Simulation summary

LaPdSi in I41md / r²SCAN / TCR at 300 K: 0.36 % per K / electrical resistivity at 77 K: 14 μΩ-cm / 8 nm wire resistivity at 300 K along the best of three axes: 88 μΩ-cm / current-weighted MFP at 300 K: 3.1 nm / Drude momentum relaxation time at 300 K: 6.2 fs / electronic contribution to the thermal conductivity at 300 K (Wiedemann–Franz law): 8.9 W/m-K